Simulation summary

r2SCAN shifted to the HSE06 gap predicts that Na$_2$PdSe$_2$O$_8$ in P$\bar{1}$ has a refractive index at 589 nm at 21° to the c axis of 1.65, a 589 nm refractive index along an indicatrix axis inclined at 22° to a of 1.80 and a RI at 589 nm (vibration direction 50° from b) of 1.80.

r2SCAN+rVV10 shifted to the HSE06 gap predicts that C$_8$H$_{15}$N$_3$O$_2$S in P$\bar{1}$ has a refractive index at 589 nm at 58° to the c axis of 1.57, a RI at 589 nm (vibration direction 35° from b) of 1.87 and a refractive index at 589 nm at 39° to the c axis of 1.91.

r2SCAN shifted to the HSE06 gap + spin-orbit coupling gives RbPb2LaBr8 in P2/m a refractive index at 589 nm at 35° to the c axis of 2.03, a 589 nm refractive index along an indicatrix axis inclined at 36° to a of 2.10 and a n$_b$(589 nm) of 2.11.

r2SCAN+rVV10 shifted to the HSE06 gap predicts that NaCa2GaCl6 in R3 has a refractive index perpendicular to the c axis at 589 nm of 1.79 and a c-axis refractive index at 589 nm of 1.77.

r2SCAN+rVV10 shifted to the HSE06 gap gives Ag2GeTeS2 in Imm2 a RI at 589 nm (along a) of 3.59, a n$_b$(589 nm) of 3.02 and a c-axis refractive index at 589 nm of 3.13.

r2SCAN+U+rVV10 shifted to the HSE06 gap gives VSn$_3$Br$_8$ in R$\bar{3}$m a refractive index perpendicular to the c axis at 589 nm of 2.39 and a c-axis refractive index at 589 nm of 2.27.

r2SCAN shifted to the HSE06 gap predicts that Ag$_5$KF$_8$ in P1 has a 589 nm refractive index along an indicatrix axis inclined at 52° to a of 1.56, a refractive index at 589 nm at 43° to the c axis of 1.58 and a RI at 589 nm (vibration direction 33° from b) of 1.77.

r2SCAN+rVV10 shifted to the HSE06 gap gives GaAgP$_2$Se$_6$ in P$\bar{3}$1c a refractive index perpendicular to the c axis at 589 nm of 3.65 and a c-axis refractive index at 589 nm of 2.81.

r2SCAN+U+rVV10 shifted to the HSE06 gap predicts that SnMnRbBr$_5$ in C2/c has a refractive index at 589 nm for light polarized almost perpendicular to the bc plane of 2.01, a n$_b$(589 nm) of 2.02 and a refractive index at 589 nm at 5° to the c axis of 2.08.

r2SCAN+rVV10 shifted to the HSE06 gap predicts that CdHfCl₆ in P3̄1c has a refractive index perpendicular to the c axis at 589 nm of 1.91 and a c-axis refractive index at 589 nm of 1.87.

r2SCAN shifted to the HSE06 gap gives Cu$_2$Cs$_2$F$_7$ in C2/m a refractive index at 589 nm normal to the bc plane of 0.13, a c-axis refractive index at 589 nm of 1.54 and a n$_b$(589 nm) of 1.85.

r2SCAN+U shifted to the HSE06 gap gives PaCo$_2$Ba$_2$O$_6$ in R$\bar{3}$m a refractive index perpendicular to the c axis at 589 nm of 2.10 and a c-axis refractive index at 589 nm of 2.29.

r2SCAN+rVV10 shifted to the HSE06 gap gives K2TiBr4F2 in C2/m a 589 nm refractive index along an indicatrix axis inclined at 51° to a of 1.79, a refractive index at 589 nm at 39° to the c axis of 2.08 and a n$_b$(589 nm) of 2.18.

r2SCAN shifted to the HSE06 gap gives GdKTe$_2$O$_8$ in Cmcm a RI at 589 nm (along a) of 1.98, a n$_b$(589 nm) of 1.92 and a c-axis refractive index at 589 nm of 1.93.

r2SCAN+rVV10 shifted to the HSE06 gap gives OsAg$_3$Br$_2$Cl$_6$ in C2/m a 589 nm refractive index along an indicatrix axis inclined at 13° to a of 0.95, a n$_b$(589 nm) of 2.19 and a refractive index at 589 nm at 17° to the c axis of 2.23.

r2SCAN+rVV10 shifted to the HSE06 gap gives GePSe in Pnna a RI at 589 nm (along a) of 3.20, a n$_b$(589 nm) of 3.25 and a c-axis refractive index at 589 nm of 3.06.

r2SCAN+U shifted to the HSE06 gap predicts that Mn7F18 in P-1 has a RI at 589 nm (vibration direction 20° from b) of 1.52, a 589 nm refractive index along an indicatrix axis inclined at 37° to a of 1.57 and a refractive index at 589 nm at 39° to the c axis of 2.18.

r2SCAN+rVV10 shifted to the HSE06 gap gives K2Sn3Cl8 in C2/m a 589 nm refractive index along an indicatrix axis inclined at 7° to a of 1.99, a n$_b$(589 nm) of 2.01 and a refractive index at 589 nm approximately along c* of 2.01.

r2SCAN+rVV10 shifted to the HSE06 gap predicts that C$_{10}$H$_8$I$_3$N$_2$Sb in P$\bar{1}$ has a RI at 589 nm (vibration direction 37° from b) of 2.16, a refractive index at 589 nm at 24° to the c axis of 2.32 and a 589 nm refractive index along an indicatrix axis inclined at 32° to a of 2.48.

r2SCAN+rVV10 shifted to the HSE06 gap gives VTlLi$_2$Se$_4$ in I$\bar{4}$2m a refractive index perpendicular to the c axis at 589 nm of 3.03 and a c-axis refractive index at 589 nm of 2.89.

r2SCAN+rVV10 shifted to the HSE06 gap predicts that Sr$_2$Ra$_2$Sb$_2$O in I4/mmm has a refractive index perpendicular to the c axis at 589 nm of 3.14 and a c-axis refractive index at 589 nm of 3.17.

r2SCAN shifted to the HSE06 gap predicts that SnNa$_4$O$_4$ in Cmcm has a RI at 589 nm (along a) of 1.71, a n$_b$(589 nm) of 1.67 and a c-axis refractive index at 589 nm of 1.69.

r2SCAN+U shifted to the HSE06 gap predicts that V$_2$Mn$_3$Si$_3$O$_{12}$ in P$\bar{1}$ has a refractive index at 589 nm at 59° to the c axis of 1.87, a RI at 589 nm (vibration direction 21° from b) of 1.88 and a 589 nm refractive index along an indicatrix axis inclined at 19° to a of 1.89.

r2SCAN shifted to the HSE06 gap gives TiAl$_2$Sr$_3$O$_8$ in P$\bar{3}$m1 a refractive index perpendicular to the c axis at 589 nm of 1.92 and a c-axis refractive index at 589 nm of 1.96.